formula & symmetry & theory & result \\
\hline
ordered Mg$_{2}$RhSn$_{0.5}$Ge$_{0.5}$ & P-6m2, #187 & r2SCAN meta-GGA & cell volume V (8 atoms) 146.5 Å³ \\
Co2 Fe4 Mn3 Ni1 & Pmmm, #47 & PET-OMat-S (machine-learned potential) & conventional cell volume 113.3 Å³; number of atoms in the cell 10 \\
Cr1 N3 Nb1 V1 & P-6, #174 & PET-OMat-S (machine-learned potential) & unit cell volume (6 atoms) 60.57 Å³ \\
C$_{18}$H$_{4}$Cl$_{4}$N$_{4}$S$_{4}$ & P-1, #2 & PET-MAD-S 1.6+D3(BJ) (machine-learned potential) & cell volume V (34 atoms) 460.8 Å³ \\
Mn$_{3}$Cr$_{2}$Si$_{3}$O$_{12}$ garnet & - & r2SCAN+U & unit cell volume 1635 Å³; number of formula units Z 8; volume per atom 10.22 Å³ \\
Pd1 Pt1 Y2 & Fm-3m, #225 & vdW-DF3-opt2 & unit cell volume (16 atoms) 334.3 Å³; volume per atom 20.89 Å³ \\
Mo3Pb & Pm-3n & r2SCAN meta-GGA & unit cell volume 137.1 Å³; number of atoms in the cell 8; volume per atom 17.14 Å³ \\
Sn2Ge3Si3 & R3m & PET-OMat-S (machine-learned potential) & volume of the unit cell (hexagonal axes) 608.8 Å³; number of formula units Z 3; volume per atom 25.37 Å³ \\